First-principles data

Compound & Symmetry & Theory & Result \\
\hline
Cu1 Ru1 W2 & No. 65 & PET-OMAD-S (machine-learned potential) & unit cell volume 112.6 Å³; number of atoms in the cell 8 \\
wurtzite InP & - & DFT (PBEsol) & unit cell volume (Z = 2) 101.5 Å³ \\
Hf1 O6 Ta2 Ti1 & No. 2 & DFT (PBE) & unit cell volume (20 atoms) 275.0 Å³ \\
F4 Rb3 Tl1 & No. 221 & DFT (r2SCAN) & unit cell volume 178.4 Å³; number of atoms in the cell 8; volume per atom 22.30 Å³ \\
O3 Pd1 Ra1 & No. 194 & DFT (r2SCAN) & unit cell volume 156.0 Å³; number of formula units Z 2 \\
Ba3 Ga4 Ni4 & No. 217 & DFT (r2SCAN) & unit cell volume 460.9 Å³; number of atoms in the cell 22 \\
In1 N2 Sc1 & No. 164 & DFT (r2SCAN) & unit cell volume 287.8 Å³; number of formula units Z 6 \\
Cl6 Mn1 Te1 & No. 34 & r2SCAN+rVV10 & unit cell volume 399.2 Å³; number of atoms in the cell 16; volume per atom 24.95 Å³ \\